Computed values

According to r2SCAN, monoclinic thallium protactinium vanadium oxide TlPaVO5 (C2/c) has a volume of 17.1 Å³ per atom.
According to r2SCAN, η-Ti3NiAl2N has a highest phonon energy of 68 meV.
According to r2SCAN, triclinic intermetallic La3Ag3In (P-1) has a formation energy of -0.32 eV per atom.
According to r2SCAN, tetragonal barium silver fluoride BaAgF4 (I4/mcm) has a mean Bader charge (Ag) of 1.24 e, a mean Bader charge (Ba) of 1.74 e and a mean Bader charge (F) of -0.74 e.